SCAN+rVV10 gives SrAg4Sb2 (space group R-3m) (+1% uniaxial strain along [11-20]) an electronic DOS in a window of about ±0.2 eV centered on the Fermi energy of 0.137 states/eV per atom.
r2SCAN meta-GGA predicts that Ti3PdPt2ZnIn2 (space group Amm2) has a shortest Pd–Zn bond length of 2.56 angstrom, a shortest Pt–Zn bond length of 2.65 angstrom, a shortest Pd–In bond length of 2.70 angstrom, a shortest Ti–Pd bond length of 2.74 angstrom and a shortest Ti–Pt bond length of 2.75 angstrom.
r2SCAN meta-GGA predicts that Ba2AuIn5 (space group Cmcm) has a width of the hyperbolic region of 0.00 eV and an average interband ε₂ between 800 and 2500 nm of 40.
r2SCAN meta-GGA predicts that Mg17Al11Sn (space group Cm) has an Al 3p orbital occupancy per atom of 3.0, a band center ε_3p − E_F of occupied Al states of -3.26 eV, a Sn 5s orbital occupancy per atom of 1.6, a band center ε_5s − E_F of occupied Sn states of -7.78 eV, a Sn 5p orbital occupancy per atom of 3.6 and a band center ε_5p − E_F of occupied Sn states of -3.53 eV.
r2SCAN meta-GGA gives Mg3HgS4 (space group Cmmm) ([100]–[010] shear strain: +3.6%) a frequency of the lowest Γ-point optical mode (negative values denote imaginary frequencies) of 64.24 cm-1.
SevenNet-0 (machine-learned potential) gives PdAu2Zn2 (space group R-3m) (at 1.5 GPa) a frequency of the lowest Γ-point optical mode (negative values denote imaginary frequencies) of 60.78 cm-1.
r2SCAN meta-GGA gives K2SrGeO4 (space group I-4) a ΔE_f of -2.17 eV atom⁻¹.
r2SCAN+U gives Co2Ti3V(PO4)6 (space group P1) a net magnetic moment μ of 0.08 μB/atom.
r2SCAN meta-GGA predicts that a (10-1) slab of PdScF6 (space group P-1) (terminated by F over 2 F) has a surface energy σ of 0.49 J/m2.
rSCAN predicts that BaSrSn4O6 (space group Amm2) (remark: doubtful: it includes the strain energy of another functional's geometry) has a ΔE_f of -2.00 eV atom⁻¹.
r2SCAN meta-GGA gives CsKGeF6 (space group P312) a Ge 4p orbital occupancy per atom of 0.7, a barycentre of the filled part of the Ge 4p band referenced to the valence band edge E_v of -3.17 eV, a F 2p orbital occupancy per atom of 5.7 and a barycentre of the filled part of the F 2p band referenced to the valence band edge E_v of -1.21 eV.
r2SCAN meta-GGA predicts that oxyvanite (trivanadium pentoxide) has a spectral width of the transparent region above the lowest plasmon frequency of 0.00 eV, a width of the spectral range with hyperbolic behavior of 0.00 eV, a chroma √(a*² + b*²) of 36, a CIE L* of 37, an a* (+ red, − green) of 32 and a b* color value (+ yellow, − blue) of -16.